Calculated properties

VRh8Ga2 (space group C2/m) by r2SCAN -> energy above the convex hull 70 meV/atom, atomisation energy per atom 5.25 eV atom⁻¹, DOS(EF) 0.79 per eV per atom, unrenormalized Sommerfeld coefficient γ0 20.4 mJ/(mol K²), D_calc 11.17 g/cc